We ran r2SCAN + spin-orbit coupling on hole transport in Ta$_3$Ga$_2$ (P4/mbm, No. 127) (remark: The undoped crystal's own electrons and holes change the coefficient by 10 μV/K or more up to 10²¹ per cm³ at 300 K, up to 10²¹ at 600 K and up to 10²¹ at 900 K, and the second set's often at heavier doping and lower temperature too. Those values hang on the overlap, and on giving electrons and holes the same relaxation time. HSE06 gives these bands no gap) and found that its Seebeck coefficient at 600 K (doping 1e+18 per cm³) is 17 μV/K, its Seebeck coefficient at 600 K (doping 1e+19 per cm³) is 17 μV/K, its Seebeck coefficient at 600 K (doping 1e+20 per cm³) is 17 μV/K and its Seebeck coefficient at 600 K (doping 1e+21 per cm³) is 15 μV/K.
We ran HSE06 + spin-orbit coupling on electrons as charge carriers in Ba(BF$_4$)(PF$_6$) (P$\bar{6}$2m, No. 189) and found that its Seebeck coefficient at 600 K (doping 1e+18 per cm³) is -522 μV/K, its Seebeck coefficient at 600 K (doping 1e+19 per cm³) is -326 μV/K and its Seebeck coefficient at 600 K (doping 1e+20 per cm³) is -147 μV/K.
When electrons as charge carriers in Sr$_3$Al$_2$WO$_9$ (P$\bar{3}$m1, No. 164) is calculated with r2SCAN + spin-orbit coupling, the Seebeck coefficient at 600 K (doping 1e+18 per cm³) is -733 μV/K, the Seebeck coefficient at 600 K (doping 1e+19 per cm³) is -536 μV/K, the Seebeck coefficient at 600 K (doping 1e+20 per cm³) is -345 μV/K and the Seebeck coefficient at 600 K (doping 1e+21 per cm³) is -184 μV/K.
We ran HSE06 + spin-orbit coupling on electrons as charge carriers in weberite lead antimonate (Ima2, No. 46) and found that its Seebeck coefficient at 600 K (doping 1e+18 per cm³) is -599 μV/K, its Seebeck coefficient at 600 K (doping 1e+19 per cm³) is -402 μV/K, its Seebeck coefficient at 600 K (doping 1e+20 per cm³) is -215 μV/K and its Seebeck coefficient at 600 K (doping 1e+21 per cm³) is -68 μV/K.
We ran r2SCAN + spin-orbit coupling on electrons as charge carriers in ZnBe$_2$Te$_3$ (Cc, No. 9) and found that its Seebeck coefficient at 600 K (doping 1e+18 per cm³) is -613 μV/K, its Seebeck coefficient at 600 K (doping 1e+19 per cm³) is -416 μV/K, its Seebeck coefficient at 600 K (doping 1e+20 per cm³) is -230 μV/K and its Seebeck coefficient at 600 K (doping 1e+21 per cm³) is -87 μV/K.
We ran r2SCAN + spin-orbit coupling on hole transport in MgZn$_2$(AsO$_4$)$_2$ (P2$_1$/c, No. 14) and found that its Seebeck coefficient at 600 K (doping 1e+18 per cm³) is 803 μV/K, its Seebeck coefficient at 600 K (doping 1e+19 per cm³) is 604 μV/K, its Seebeck coefficient at 600 K (doping 1e+20 per cm³) is 406 μV/K and its Seebeck coefficient at 600 K (doping 1e+21 per cm³) is 206 μV/K.
When electrons as charge carriers in LaPdSb (P6$_3$/mmc, No. 194) is calculated with r2SCAN + spin-orbit coupling (remark: The undoped crystal's own electrons and holes change the coefficient by 10 μV/K or more up to 10²¹ per cm³ at 300 K, up to 10²¹ at 600 K and up to 10²¹ at 900 K, and the second set's often at heavier doping and lower temperature too. Those values, of which some even have their sign reversed, hang on the overlap, and on giving electrons and holes the same relaxation time), the Seebeck coefficient at 600 K (doping 1e+18 per cm³) is -6 μV/K, the Seebeck coefficient at 600 K (doping 1e+20 per cm³) is -19 μV/K and the Seebeck coefficient at 600 K (doping 1e+21 per cm³) is -90 μV/K.
We ran r2SCAN + spin-orbit coupling on electrons in CsRb2PdF5 (P4/mbm) (remark: The electrons are so heavy that they may hop rather than move in bands, which the calculation assumes) and found that its Seebeck coefficient at 600 K (doping 1e+18 per cm³) is -801 μV/K, its Seebeck coefficient at 600 K (doping 1e+19 per cm³) is -602 μV/K, its Seebeck coefficient at 600 K (doping 1e+20 per cm³) is -403 μV/K and its Seebeck coefficient at 600 K (doping 1e+21 per cm³) is -197 μV/K.
We ran r2SCAN + spin-orbit coupling on electrons as charge carriers in Mg$_3$(BO$_3$)F$_3$ (P6$_3$/m, No. 176) and found that its Seebeck coefficient at 600 K (doping 1e+18 per cm³) is -498 μV/K, its Seebeck coefficient at 600 K (doping 1e+19 per cm³) is -302 μV/K and its Seebeck coefficient at 600 K (doping 1e+20 per cm³) is -127 μV/K.
We ran r2SCAN + spin-orbit coupling on electrons as charge carriers in scheelite-type potassium periodate and found that its Seebeck coefficient at 600 K (doping 1e+18 per cm³) is -546 μV/K, its Seebeck coefficient at 600 K (doping 1e+19 per cm³) is -349 μV/K, its Seebeck coefficient at 600 K (doping 1e+20 per cm³) is -166 μV/K and its Seebeck coefficient at 600 K (doping 1e+21 per cm³) is -49 μV/K.
We ran r2SCAN + spin-orbit coupling on electrons as charge carriers in UN$_2$ (uranium dinitride) (Fm$\bar{3}$m, No. 225) (remark: The undoped crystal's own electrons and holes change the coefficient by 10 μV/K or more up to 10¹⁹ per cm³ at 600 K and up to 10²⁰ at 900 K, and the second set's often at heavier doping and lower temperature too. Those values, of which some even have their sign reversed, hang on the gap, and on giving electrons and holes the same relaxation time. r2SCAN usually makes a gap too narrow. HSE06 gives these bands a gap of 1.35 eV) and found that its Seebeck coefficient at 600 K (doping 1e+18 per cm³) is -347 μV/K, its Seebeck coefficient at 600 K (doping 1e+19 per cm³) is -596 μV/K, its Seebeck coefficient at 600 K (doping 1e+20 per cm³) is -410 μV/K and its Seebeck coefficient at 600 K (doping 1e+21 per cm³) is -224 μV/K.
We ran HSE06 + spin-orbit coupling on electrons as charge carriers in Cu$_3$AsSeS$_3$ (Cm, No. 8) and found that its Seebeck coefficient at 600 K (doping 1e+18 per cm³) is -209 μV/K, its Seebeck coefficient at 600 K (doping 1e+19 per cm³) is -292 μV/K, its Seebeck coefficient at 600 K (doping 1e+20 per cm³) is -149 μV/K and its Seebeck coefficient at 600 K (doping 1e+21 per cm³) is -58 μV/K.
When electrons as charge carriers in KSeO$_2$F (potassium fluoroselenite) (P2$_1$/m, No. 11) is calculated with r2SCAN + spin-orbit coupling, the Seebeck coefficient at 600 K (doping 1e+18 per cm³) is -740 μV/K, the Seebeck coefficient at 600 K (doping 1e+19 per cm³) is -542 μV/K, the Seebeck coefficient at 600 K (doping 1e+20 per cm³) is -345 μV/K and the Seebeck coefficient at 600 K (doping 1e+21 per cm³) is -158 μV/K.
We ran HSE06 + spin-orbit coupling on hole transport in BaSi(PO$_4$)$_2$ (C2/m, No. 12) and found that its Seebeck coefficient at 600 K (doping 1e+18 per cm³) is 752 μV/K, its Seebeck coefficient at 600 K (doping 1e+19 per cm³) is 554 μV/K, its Seebeck coefficient at 600 K (doping 1e+20 per cm³) is 356 μV/K and its Seebeck coefficient at 600 K (doping 1e+21 per cm³) is 159 μV/K.
We ran r2SCAN + spin-orbit coupling on holes in Ba2GaSnP (P21/m) (remark: The undoped crystal's own electrons and holes change the coefficient by 10 μV/K or more up to 10¹⁹ per cm³ at 300 K, up to 10²⁰ at 600 K and up to 10²⁰ at 900 K, and the second set's often at heavier doping and lower temperature too. Those values hang on the gap, and on giving electrons and holes the same relaxation time. r2SCAN usually makes a gap too narrow. HSE06 gives these bands a gap of 0.25 eV) and found that its Seebeck coefficient at 600 K (doping 1e+18 per cm³) is 37 μV/K, its Seebeck coefficient at 600 K (doping 1e+19 per cm³) is 57 μV/K, its Seebeck coefficient at 600 K (doping 1e+20 per cm³) is 106 μV/K and its Seebeck coefficient at 600 K (doping 1e+21 per cm³) is 30 μV/K.
We ran HSE06 + spin-orbit coupling on electrons in MgZnSe2 (P3m1) and found that its Seebeck coefficient at 600 K (doping 1e+18 per cm³) is -354 μV/K, its Seebeck coefficient at 600 K (doping 1e+19 per cm³) is -170 μV/K and its Seebeck coefficient at 600 K (doping 1e+20 per cm³) is -52 μV/K.
We ran r2SCAN + spin-orbit coupling on hole transport in In$_5$As$_3$Se$_3$ (Pmm2, No. 25) (remark: The undoped crystal's own electrons and holes change the coefficient by 10 μV/K or more up to 10¹⁹ per cm³ at 600 K and up to 10¹⁹ at 900 K, and the second set's often at heavier doping and lower temperature too. Those values, of which some even have their sign reversed, hang on the gap, and on giving electrons and holes the same relaxation time. r2SCAN usually makes a gap too narrow. HSE06 gives these bands a gap of 0.85 eV) and found that its Seebeck coefficient at 600 K (doping 1e+18 per cm³) is 83 μV/K, its Seebeck coefficient at 600 K (doping 1e+19 per cm³) is 403 μV/K, its Seebeck coefficient at 600 K (doping 1e+20 per cm³) is 220 μV/K and its Seebeck coefficient at 600 K (doping 1e+21 per cm³) is 66 μV/K.
We ran HSE06 + spin-orbit coupling on electrons as charge carriers in ordered ZnTe$_{0.75}$Se$_{0.25}$ (P$\bar{4}$3m, No. 215) and found that its Seebeck coefficient at 600 K (doping 1e+18 per cm³) is -396 μV/K, its Seebeck coefficient at 600 K (doping 1e+19 per cm³) is -216 μV/K and its Seebeck coefficient at 600 K (doping 1e+20 per cm³) is -83 μV/K.
When electrons as charge carriers in ordered Ba$_{0.75}$Sr$_{0.25}$S (Cmmm, No. 65) is calculated with HSE06 + spin-orbit coupling, the Seebeck coefficient at 600 K (doping 1e+18 per cm³) is -590 μV/K, the Seebeck coefficient at 600 K (doping 1e+19 per cm³) is -392 μV/K, the Seebeck coefficient at 600 K (doping 1e+20 per cm³) is -203 μV/K and the Seebeck coefficient at 600 K (doping 1e+21 per cm³) is -64 μV/K.
When electrons in Zn2InGaO5 (P63/mmc) is calculated with r2SCAN + spin-orbit coupling, the Seebeck coefficient at 600 K (doping 1e+18 per cm³) is -397 μV/K and the Seebeck coefficient at 600 K (doping 1e+19 per cm³) is -211 μV/K.
We ran HSE06 + spin-orbit coupling on electrons as charge carriers in PtS$_2$ (platinum disulfide) (R$\bar{3}$m, No. 166) and found that its Seebeck coefficient at 600 K (doping 1e+18 per cm³) is -714 μV/K, its Seebeck coefficient at 600 K (doping 1e+19 per cm³) is -516 μV/K, its Seebeck coefficient at 600 K (doping 1e+20 per cm³) is -321 μV/K and its Seebeck coefficient at 600 K (doping 1e+21 per cm³) is -144 μV/K.
When electrons as charge carriers in YCl$_3$ (yttrium chloride) (C2/m, No. 12) is calculated with HSE06 + spin-orbit coupling, the Seebeck coefficient at 600 K (doping 1e+18 per cm³) is -725 μV/K, the Seebeck coefficient at 600 K (doping 1e+19 per cm³) is -527 μV/K, the Seebeck coefficient at 600 K (doping 1e+20 per cm³) is -331 μV/K and the Seebeck coefficient at 600 K (doping 1e+21 per cm³) is -148 μV/K.
We ran HSE06 + spin-orbit coupling on electrons as charge carriers in NaBeAs (P6$_3$/mmc, No. 194) and found that its Seebeck coefficient at 600 K (doping 1e+18 per cm³) is -687 μV/K, its Seebeck coefficient at 600 K (doping 1e+19 per cm³) is -489 μV/K, its Seebeck coefficient at 600 K (doping 1e+20 per cm³) is -295 μV/K and its Seebeck coefficient at 600 K (doping 1e+21 per cm³) is -129 μV/K.
When electrons as charge carriers in ordered InTe$_{0.5}$Se$_{0.5}$ (P$\bar{6}$m2, No. 187) is calculated with r2SCAN + spin-orbit coupling (remark: The undoped crystal's own electrons and holes change the coefficient by 10 μV/K or more up to 10¹⁸ per cm³ at 600 K and up to 10¹⁹ at 900 K, and the second set's often at heavier doping and lower temperature too. Those values hang on the gap, and on giving electrons and holes the same relaxation time. r2SCAN usually makes a gap too narrow. HSE06 gives these bands a gap of 0.59 eV), the Seebeck coefficient at 600 K (doping 1e+18 per cm³) is -263 μV/K, the Seebeck coefficient at 600 K (doping 1e+19 per cm³) is -133 μV/K and the Seebeck coefficient at 600 K (doping 1e+20 per cm³) is -47 μV/K.
We ran HSE06 + spin-orbit coupling on hole transport in SnSe$_3$ (P2$_1$/m, No. 11) and found that its Seebeck coefficient at 600 K (doping 1e+18 per cm³) is 20 μV/K, its Seebeck coefficient at 600 K (doping 1e+19 per cm³) is 21 μV/K, its Seebeck coefficient at 600 K (doping 1e+20 per cm³) is 27 μV/K and its Seebeck coefficient at 600 K (doping 1e+21 per cm³) is 28 μV/K.
When hole transport in BiB$_4$O$_6$(OH)$_3$ (P$\bar{1}$, No. 2) is calculated with r2SCAN + spin-orbit coupling, the Seebeck coefficient at 600 K (doping 1e+18 per cm³) is 738 μV/K, the Seebeck coefficient at 600 K (doping 1e+19 per cm³) is 540 μV/K, the Seebeck coefficient at 600 K (doping 1e+20 per cm³) is 341 μV/K and the Seebeck coefficient at 600 K (doping 1e+21 per cm³) is 145 μV/K.
When hole transport in YRh$_3$C (Pm$\bar{3}$m, No. 221) is calculated with HSE06 + spin-orbit coupling, the Seebeck coefficient at 600 K (doping 1e+18 per cm³) is -14 μV/K, the Seebeck coefficient at 600 K (doping 1e+19 per cm³) is -14 μV/K, the Seebeck coefficient at 600 K (doping 1e+20 per cm³) is -12 μV/K and the Seebeck coefficient at 600 K (doping 1e+21 per cm³) is 38 μV/K.
When electrons as charge carriers in Ag$_2$Ta$_4$O$_{11}$ (R$\bar{3}$c, No. 167) is calculated with HSE06 + spin-orbit coupling, the Seebeck coefficient at 600 K (doping 1e+18 per cm³) is -636 μV/K, the Seebeck coefficient at 600 K (doping 1e+19 per cm³) is -441 μV/K, the Seebeck coefficient at 600 K (doping 1e+20 per cm³) is -264 μV/K and the Seebeck coefficient at 600 K (doping 1e+21 per cm³) is -114 μV/K.
We ran HSE06 + spin-orbit coupling on holes in Na2Zn2O3 (P21/c) and found that its Seebeck coefficient at 600 K (doping 1e+18 per cm³) is 664 μV/K, its Seebeck coefficient at 600 K (doping 1e+19 per cm³) is 466 μV/K, its Seebeck coefficient at 600 K (doping 1e+20 per cm³) is 279 μV/K and its Seebeck coefficient at 600 K (doping 1e+21 per cm³) is 133 μV/K.
When electrons in Mg2Sn2AsP3 (C2) is calculated with HSE06 + spin-orbit coupling, the Seebeck coefficient at 600 K (doping 1e+18 per cm³) is -362 μV/K, the Seebeck coefficient at 600 K (doping 1e+19 per cm³) is -190 μV/K, the Seebeck coefficient at 600 K (doping 1e+20 per cm³) is -148 μV/K and the Seebeck coefficient at 600 K (doping 1e+21 per cm³) is -106 μV/K.
When electrons in BaMgO2 (P3121) is calculated with HSE06 + spin-orbit coupling, the Seebeck coefficient at 600 K (doping 1e+18 per cm³) is -479 μV/K, the Seebeck coefficient at 600 K (doping 1e+19 per cm³) is -284 μV/K and the Seebeck coefficient at 600 K (doping 1e+20 per cm³) is -114 μV/K.
We ran HSE06 + spin-orbit coupling on electrons in Ba2GeTe2Se2 (P21/m) and found that its Seebeck coefficient at 600 K (doping 1e+18 per cm³) is -592 μV/K, its Seebeck coefficient at 600 K (doping 1e+19 per cm³) is -393 μV/K, its Seebeck coefficient at 600 K (doping 1e+20 per cm³) is -198 μV/K and its Seebeck coefficient at 600 K (doping 1e+21 per cm³) is -53 μV/K.